| Crystal | Symmetry | Functional | Result |
|---|---|---|---|
| CuMgAs2O7 | P2_1/c | r2SCAN+U | field gradient Vzz (Cu) -19.1 ×10²¹ V/m²; field gradient's asymmetry (Cu) 0.57; quadrupole coupling size (Cu) 102 MHz; highest NQR line (Cu) 53.5 MHz; field gradient Vzz (Mg) 1.12 ×10²¹ V/m²; field gradient's asymmetry (Mg) 0.46 |
| CsKWS4 | P2_1/m | r2SCAN+rVV10 | field gradient Vzz (Cs) 2.12 ×10²¹ V/m²; field gradient's asymmetry (Cs) 0.38; quadrupole coupling size (Cs) 0.175 MHz; highest NQR line (Cs) 0.037 MHz; field gradient Vzz (K) -1.31 ×10²¹ V/m²; field gradient's asymmetry (K) 0.96 |
| SrMgAu | Pnma | r²SCAN | field gradient Vzz (Sr) 3.30 ×10²¹ V/m²; field gradient's asymmetry (Sr) 0.27; quadrupole coupling size (Sr) 24.3 MHz; highest NQR line (Sr) 4.03 MHz; field gradient Vzz (Mg) -0.37 ×10²¹ V/m²; field gradient's asymmetry (Mg) 0.29 |
| Y2ScRh4Ge3 | P-4m2 | r²SCAN | field gradient Vzz (Y) 3.23 ×10²¹ V/m²; field gradient's asymmetry (Y) 0.05; field gradient Vzz (Sc) 1.74 ×10²¹ V/m²; field gradient's asymmetry (Sc) 0.00; quadrupole coupling size (Sc) 9.24 MHz; highest NQR line (Sc) 1.98 MHz |
| C12H9Br3N2Zn | P-1 | r2SCAN+rVV10 | field gradient Vzz (Zn) 3.99 ×10²¹ V/m²; field gradient's asymmetry (Zn) 0.96; quadrupole coupling size (Zn) 11.8 MHz; highest NQR line (Zn) 3.14 MHz |
| YMgAl | Imma | r²SCAN | field gradient Vzz (Al) 1.44 ×10²¹ V/m²; field gradient's asymmetry (Al) 0.02; quadrupole coupling size (Al) 5.12 MHz; highest NQR line (Al) 1.54 MHz |
| Tl2TiGe3O9 | P63/m | r²SCAN | field gradient Vzz (Tl) 11.4 ×10²¹ V/m²; field gradient's asymmetry (Tl) 0.00; field gradient Vzz (Ti) -1.07 ×10²¹ V/m²; field gradient's asymmetry (Ti) 0.00; quadrupole coupling size (Ti) 6.38 MHz; highest NQR line (Ti) 1.37 MHz |
| YAuAl | Pnma | r²SCAN | field gradient Vzz (Y) 2.96 ×10²¹ V/m²; field gradient's asymmetry (Y) 0.49; field gradient Vzz (Al) 1.84 ×10²¹ V/m²; field gradient's asymmetry (Al) 0.13; quadrupole coupling size (Al) 6.54 MHz; highest NQR line (Al) 1.95 MHz |
| SrHgPaBr6 | P-31c | r2SCAN+rVV10 | field gradient Vzz (Sr) 1.03 ×10²¹ V/m²; field gradient's asymmetry (Sr) 0.00; quadrupole coupling size (Sr) 7.59 MHz; highest NQR line (Sr) 1.27 MHz; field gradient Vzz (Br) 6.42 ×10²¹ V/m²; field gradient's asymmetry (Br) 0.77 |
| KCrF3 | P4/mmm | r2SCAN+U | field gradient Vzz (K) 1.32 ×10²¹ V/m²; field gradient's asymmetry (K) 0.00; quadrupole coupling size (K) 1.92 MHz; highest NQR line (K) 0.962 MHz; field gradient Vzz (Cr) -9.44 ×10²¹ V/m²; field gradient's asymmetry (Cr) 0.00 |
| Na2InCrO4 | P2/m | r2SCAN+U | field gradient Vzz (In) 6.27 ×10²¹ V/m²; field gradient's asymmetry (In) 0.40; quadrupole coupling size (In) 117 MHz; highest NQR line (In) 19.2 MHz; field gradient Vzz (Cr) 1.38 ×10²¹ V/m²; field gradient's asymmetry (Cr) 0.36 |
| Ca2IrPdAl4 | Amm2 | r²SCAN | field gradient Vzz (Pd) 7.16 ×10²¹ V/m²; field gradient's asymmetry (Pd) 0.39; quadrupole coupling size (Pd) 114 MHz; highest NQR line (Pd) 33.3 MHz |
| Y6BiAs4 | Cmcm | r2SCAN+rVV10 | field gradient Vzz (Bi) -26.3 ×10²¹ V/m²; field gradient's asymmetry (Bi) 0.76; quadrupole coupling size (Bi) 269 MHz; highest NQR line (Bi) 42.6 MHz |
| Zr5Nb2 | I4/mmm | r²SCAN | field gradient Vzz (Nb) 5.87 ×10²¹ V/m²; field gradient's asymmetry (Nb) 0.00; quadrupole coupling size (Nb) 45.4 MHz; highest NQR line (Nb) 7.56 MHz |
| Sc4GaSiC2 | P-6m2 | r²SCAN | field gradient Vzz (Ga) -20.5 ×10²¹ V/m²; field gradient's asymmetry (Ga) 0.00; quadrupole coupling size (Ga) 84.6 MHz; highest NQR line (Ga) 42.3 MHz; field gradient Vzz (Si) -11.0 ×10²¹ V/m²; field gradient's asymmetry (Si) 0.00 |
| Sn3PoSe8 | R-3m | r2SCAN+rVV10 | field gradient Vzz (Sn) 0.55 ×10²¹ V/m²; field gradient's asymmetry (Sn) 0.53; field gradient Vzz (Po) 1.62 ×10²¹ V/m²; field gradient's asymmetry (Po) 0.01 |
| NbRu4Ga3 | Pmmm | r²SCAN | field gradient Vzz (Nb) 3.56 ×10²¹ V/m²; field gradient's asymmetry (Nb) 0.23; quadrupole coupling size (Nb) 27.5 MHz; highest NQR line (Nb) 4.57 MHz |
| CrB-type HfAl | - | r²SCAN | field gradient Vzz (Hf) -22.4 ×10²¹ V/m²; field gradient's asymmetry (Hf) 0.45; quadrupole coupling size (Hf) 1829 MHz; highest NQR line (Hf) 384 MHz; field gradient Vzz (Al) 2.05 ×10²¹ V/m²; field gradient's asymmetry (Al) 0.26 |
| HgHI | C2 | r2SCAN+rVV10 | field gradient Vzz (H) 3.22 ×10²¹ V/m²; field gradient's asymmetry (H) 0.00; quadrupole coupling size (H) 0.222 MHz; highest NQR line (H) 0.167 MHz; field gradient Vzz (I) 19.8 ×10²¹ V/m²; field gradient's asymmetry (I) 0.68 |
| Zr2TiZn5 | I4/mmm | r²SCAN | field gradient Vzz (Zr) 1.76 ×10²¹ V/m²; field gradient's asymmetry (Zr) 0.00; quadrupole coupling size (Zr) 7.48 MHz; highest NQR line (Zr) 2.24 MHz; field gradient Vzz (Ti) -3.14 ×10²¹ V/m²; field gradient's asymmetry (Ti) 0.00 |
| Hf4TlInC2 | P-6m2 | r²SCAN | field gradient Vzz (Tl) -63.5 ×10²¹ V/m²; field gradient's asymmetry (Tl) 0.00; field gradient Vzz (In) -26.1 ×10²¹ V/m²; field gradient's asymmetry (In) 0.00; quadrupole coupling size (In) 487 MHz; highest NQR line (In) 81.2 MHz |
| La3CuO2S3 | Pnma | r²SCAN | field gradient Vzz (Cu) -2.58 ×10²¹ V/m²; field gradient's asymmetry (Cu) 0.66; quadrupole coupling size (Cu) 13.7 MHz; highest NQR line (Cu) 7.34 MHz |
| NaIn2AlCl6 | P-3m1 | r2SCAN+rVV10 | field gradient Vzz (Na) -0.51 ×10²¹ V/m²; field gradient's asymmetry (Na) 0.00; quadrupole coupling size (Na) 1.29 MHz; highest NQR line (Na) 0.646 MHz; field gradient Vzz (In) -1.26 ×10²¹ V/m²; field gradient's asymmetry (In) 0.00 |
| YInV2O8 | I-4m2 | r²SCAN | field gradient Vzz (Y) 8.71 ×10²¹ V/m²; field gradient's asymmetry (Y) 0.00; field gradient Vzz (In) 6.56 ×10²¹ V/m²; field gradient's asymmetry (In) 0.00; quadrupole coupling size (In) 122 MHz; highest NQR line (In) 20.4 MHz |